First-principles data

We ran rVV10 on Br6 In2 Zr1 in P-3m1, No. 164 and found that its lowest optical phonon frequency at Γ (imaginary shown as negative) is -34.31 cm-1.
When Al12 Ba1 Pd6 in R-3m, No. 166 is calculated with r²SCAN, the density of states at the Fermi level is 0.25 per eV per atom.
We ran PET-OMat-S (machine-learned potential) on Al4 Ni5 Ta1 in P4/mmm, No. 123 (remark: without LO-TO splitting) and found that its highest Γ-point phonon frequency is 332 cm-1.
We ran PBEsol on In1 S3 Sc1 in P21/m, No. 11 (lattice fixed to that of ScInSe3) and found that its static dielectric constant is 12.0.